{"formula": "C1 Ni1 V1", "sg": "P4/nmm", "xc": "r2SCAN", "total spin moment [μB per formula unit]": 0.00}
{"formula": "La2NiMnO6", "sg": "P21/c", "xc": "PBE", "total spin moment [μB per formula unit]": 5.0}